First-principles data

[DFT-r2SCAN] Zr3Ni2In3 [P-62m]: energy above the ground-state hull = 34 meV atom⁻¹, cohesive energy (E_coh) = 4.65 eV per atom, electronic density of states at the Fermi level N(EF) = 0.65 per eV per atom, bare linear specific-heat coefficient γb = 12.24 mJ/(mol K²), mass density = 8.00 g cm⁻³
[DFT-r2SCAN] HfRhCuSn [F-43m]: energy above the ground-state hull = 53 meV atom⁻¹, cohesive energy (E_coh) = 5.27 eV per atom, electronic density of states at the Fermi level N(EF) = 0.24 per eV per atom, bare linear specific-heat coefficient γb = 2.28 mJ/(mol K²), mass density = 11.68 g cm⁻³, formation enthalpy with spin-orbit coupling = -0.524 eV per atom
[PET-MAD, harmonic, on a structure that the potential relaxed and DFT didn't] BaBiSbSe2 [P21/m]: upper-to-lower edge frequency ratio of the lowest phonon band gap (machine-learning potential, 1 if no gap) = 1, zero-point vibrational energy (ZPVE) from a machine-learning interatomic potential = 17.9 meV atom⁻¹, MLIP vibrational entropy S_vib at 298 K = 236.0 J/(mol K)
[PBEsol+DMFT] MoIr2Al [P4/mmm]: electronic heat capacity coefficient = 2.996 mJ/(mol K²)
[DFT-r2SCAN] Cu3Ag [C2/m]: energy above the ground-state hull = 109 meV atom⁻¹, cohesive energy (E_coh) = 3.53 eV per atom, electronic density of states at the Fermi level N(EF) = 0.28 per eV per atom, bare linear specific-heat coefficient γb = 2.68 mJ/(mol K²), mass density = 9.54 g cm⁻³
[PBEsol+DMFT] MoCu [P4/mmm], (101) slab, thickness t = 8.7 Å: electronic heat capacity coefficient = 3.694 mJ/(mol K²)
[r2SCAN+U, harmonic] Mg2Ni3O8 [C2/m]: vibrational contribution to the entropy at T = 298 K from r2SCAN with a Hubbard U correction = 172 J/(mol K), wavenumber of the softest cell-doubling mode from r²SCAN+U (negative when imaginary) = 44 cm-1, first phononic bandgap edge ratio f_upper/f_lower from r2SCAN+U (1 when there is no gap) = 1, r2SCAN+U wavenumber of the highest optical mode at Γ excluding the non-analytical term = 698 cm-1, wavenumber of the largest imaginary mode at the r²SCAN+U level (written as negative, 0 if absent) = 0 cm-1, r2SCAN+U frequency of the lowest zone-center optical mode (imaginary reported as negative) = 244 cm-1
[r2SCAN+rVV10] a-Zr13.1La12.8Hf9.6O64.5 (remark: a learned potential made the glass): vibrational entropy (300 K) = 2.65 k_B per atom, phonon zero-point energy = 61.1 meV atom⁻¹